We ran DFT (PBEsol) on Al2InAs2Sb in #119 and found that its directionally averaged hole effective mass (harmonic mean) is 0.127 m0, its G_Hill is 31.09 GPa, its modulus of elasticity (Hill average) is 79.46 GPa, its C11 is 107.6 GPa and its C12 is 26.05 GPa.
When HfSiC2 in #156 (+1.6% biaxial strain parallel to (0001)) is calculated with TASK (remark: doubtful), the directionally averaged hole effective mass (harmonic mean) is 4.660 m0.
We ran LDA (VWN) on rock-salt SrTe in Fm-3m (+1.6% biaxial strain in the (001) plane, other dimensions held) and found that its directionally averaged hole effective mass (harmonic mean) is 0.330 m0.
When MgCN2 in R-3m (+2.4% biaxial strain in the (0001) plane, other dimensions held) is calculated with DFT (PBE), the directionally averaged hole effective mass (harmonic mean) is 1.296 m0, the energy difference ΔE with respect to the unstrained lattice is 7.120 meV per atom and the direction-averaged in-plane stress σip (positive for tension) is 4.005 GPa.
We ran DFT (PBEsol) on α-germanium monotelluride in #160 (+1% biaxial strain parallel to (0001)) (remark: doubtful) and found that its directionally averaged hole effective mass (harmonic mean) is 0.147 m0. Measurements on GeTe (R3m) find a hole mass of 0.3 m_e (2e+20 carriers per cm³, density-of-states).
When InAlO3 in R3m is calculated with DFT (PBE) (remark: doubtful), the directionally averaged hole effective mass (harmonic mean) is 1.530 m0.
We ran DFT-LDA on AlB2N2P in I-4m2 (-2.4% biaxial strain in the (001) plane) and found that its directionally averaged hole effective mass (harmonic mean) is 0.348 m0, its energy difference ΔE with respect to the unstrained lattice is 14.77 meV per atom and its direction-averaged in-plane stress σip (positive for tension) is -11.17 GPa.
We ran r2SCAN meta-GGA on ScAl2N3 in I-4m2 (remark: doubtful) and found that its directionally averaged hole effective mass (harmonic mean) is 1.759 m0.
We ran DFT-LDA on zincblende zinc telluride and found that its directionally averaged hole effective mass (harmonic mean) is 0.181 m0. In experiments on it, the hole mass is 0.6 m_e (300 K).
When CaZn2As2 in P-3m1 (on the lattice of CaZn2P2) is calculated with revPBE, the directionally averaged hole effective mass (harmonic mean) is 0.170 m0.
When rocksalt potassium chloride in #225 (4 GPa) is calculated with r2SCAN+D3(BJ), the directionally averaged hole effective mass (harmonic mean) is 1.385 m0.
We ran r2SCAN meta-GGA on Au2Rb2I5Cl in #8 and found that its directionally averaged hole effective mass (harmonic mean) is 0.338 m0.
We ran DFT (PBEsol) on α-quartz-type ferric phosphate (-1.5% biaxial (11-20) strain at constant perpendicular cell length) (remark: not the ground state; doubtful: the result may have an error that comes from the set-up or the analysis) and found that its directionally averaged hole effective mass (harmonic mean) is 3.825 m0.
When silver(I) nitrate in #167 (with the lattice vectors of NaNO3) is calculated with GLLB-SC, the directionally averaged hole effective mass (harmonic mean) is 2.023 m0.
We ran r2SCAN meta-GGA on cubic perovskite HgCsF3 (10 GPa) (remark: doubtful) and found that its directionally averaged hole effective mass (harmonic mean) is 0.784 m0.
We ran DFT-LDA on Ge2STe in #160 (-0.75% biaxial strain parallel to (0001)) (remark: doubtful) and found that its directionally averaged hole effective mass (harmonic mean) is 0.107 m0.